Within r²SCAN, LaTiSbO6 (space group P312, #149) (at 300 kelvin) is found to have a cubic forces at classical thermal displacements percent of harmonic of 15, a four phonon percent of heat carrying phonons scattering of 5 and a tunnelling percent of conductivity of 5.
Hf2Rh5GaB2 (space group P4/mbm) was studied in r²SCAN, where its unscreened plasma energy of free electrons equals 4.02 eV, its least unscreened plasma energy over polarisations equals 2.04 eV, its lowest plasmon equals 14.62 eV, its sunlight absorbed by an opaque piece equals 47 %, its daylight through a 10 nm film equals 24 % and its width of hyperbolic range equals 0.00 eV.
a B1 RbF(110) slab (terminated by a half layer of RbF over RbF) was studied in r²SCAN, where its filled surface states above valence top equals 0.31 eV and its tensile surface stress averaged over directions equals 0.2 N/m.
Within HSE06 + spin-orbit coupling, electrons in Na3Ca2TaO6 (space group Fddd) is found to have a Seebeck coefficient at 300 K (doping 1e+18 per cm³) of -525 μV/K, a Seebeck coefficient at 300 K (doping 1e+19 per cm³) of -329 μV/K, a Seebeck coefficient at 300 K (doping 1e+20 per cm³) of -159 μV/K and a Seebeck coefficient at 300 K (doping 1e+21 per cm³) of -74 μV/K.
Cs5AuO2Se (space group P4/mmm) (on the lattice of Cs5AuO2Te) was studied in PBEsol (remark: doubtful), where its hole mass (harmonic mean over directions) equals 1.750 m_e.
Within r²SCAN, Ba3As2S8 (space group P-3m1, #164) (+0.75% equibiaxial strain in (0001)) is found to have a mean electron effective mass of 0.42 m_e.
Within r²SCAN, Ni3CuO (space group Pm-3m, #221) is found to have a shear modulus of 61.2 GPa, a Young's modulus of 165 GPa, a Poisson ratio of 0.34, a density of 8.09 g/cm³, a hydrostatic bulk modulus of 176 GPa and a universal anisotropy index of 0.73.
Within r²SCAN, HgAl2Te4 (space group P-42m, #111) is found to have a density of 5.523 g/cm³, a mean distance to the nearest neighbour of 2.679 Å, a lattice constant a of 5.998 Å, a lattice constant c of 6.392 Å and a mean distance from the Hg site to its 4 nearest neighbours of 2.831 Å. Measurements on it find a = 6, c = 6.05 Å. Measurements on HgAl2Te4 (defect chalcopyrite, I-4) find a density of 5.81 g/cm³ (structure assignment uncertain).
the Ba2PbO4(001)/Ca4P2O(001) heterojunction was studied in r²SCAN+rVV10 with HSE06 band edges, where its valence offset (film less substrate) equals -2.27 eV and its conduction offset (film less substrate) equals -1.90 eV.
Sr23ScHf4O32 (space group Cmmm) was studied in r²SCAN0, where its density equals 5.39 g/cm³.
Within r²SCAN + spin-orbit coupling, KIBrF (space group R3m, #160) is found to have a r2SCAN gap with the coupling of 1.55 eV.
Cs4HBr2F (space group P2/m, #10) was studied in r²SCAN+rVV10, where its energy above hull equals 52 meV/atom, its cohesive energy equals 2.94 eV/atom and its density equals 4.04 g/cm³.
Bi on S's site in AcBi3S6 (space group P21/m) (site 2e at 0.1 0.25 0.93) was studied in r²SCAN+rVV10 with HSE06 band edges (remark: further charges may be stable), where its emission width at 300 K (electron capture at charge 0) equals 0.32 eV.
Ti3Nb3Si4 (space group Amm2, #38) was studied in r²SCAN, where its elastic constant (C11) equals 291 GPa, its elastic constant (C12) equals 116 GPa, its elastic constant (C13) equals 112 GPa, its elastic constant (C22) equals 354 GPa, its elastic constant (C23) equals 98.9 GPa and its elastic constant (C33) equals 342 GPa.
ScSbTe3 (space group Pnma, #62) was studied in r²SCAN+rVV10, where its lattice thermal conductivity in its best direction at 300 K by the Boltzmann equation in r2SCAN equals 2.17 W/(m K).
Ca2CdSnBr8 (space group P2/m, #10) was studied in r²SCAN+rVV10, where its calculated band gap equals 2.90 eV.